According to r2SCAN, GaAuMg₆ (No. 139) has an E_f of -0.18 eV/atom.
At the r2SCAN level, pyrochlore holmium pyrogermanate shows an E_f of -2.89 eV/atom.
At the HSE06 level, TiB (Pnma) shows an E_f of -0.92 eV/atom. As measured, it has a formation enthalpy of -167.2 kJ/mol (SHS calorimetry).
According to HSE06, Ru₂V₂Ti₂NbZr (No. 115) has an E_f of -0.51 eV/atom.
According to r²SCAN+D3(BJ), BaCaCu2P2 (P-3m1) (remark: doubtful: it includes the strain energy of another functional's geometry) has an E_f of -0.94 eV/atom.
At the PBE0 level, γ-copper(I) bromide shows an E_f of -0.52 eV/atom. When it is measured, the formation enthalpy is -105 kJ/mol (single crystal, 298.15 K).
At the SOGGA level, Ru₃Mn₃NbTa₂Ti₃ (No. 35) shows an E_f of -0.46 eV/atom.
According to SG4, Cu4Zr2Se3S3 (Cm) has an E_f of -0.81 eV/atom.
At the r2SCAN level, Sc2Re3Si4 (P41212) shows an E_f of -0.67 eV/atom.
According to r2SCAN, KBa2F6 (Immm) has an E_f of -3.39 eV/atom.
At the r2SCAN level, Pd5Bi (C2/m) shows an E_f of -0.20 eV/atom.
According to r2SCAN, ZnBaSbH (No. 129) has an E_f of -0.69 eV/atom.
According to rev-vdW-DF2, VFeAg₂S₄ (No. 38) (remark: not the ground state; doubtful: it includes the strain energy of another functional's geometry) has an E_f of -0.40 eV/atom.
According to r2SCAN, CuIrBa₆ (No. 148) has an E_f of -0.11 eV/atom.
At the PET-MAD-S 1.6 (machine-learned potential) level, CdK₂SiSe₄ (No. 121) shows an E_f of -0.91 eV/atom.
According to r2SCAN, CaGaGe (Pnma) has an E_f of -0.54 eV/atom.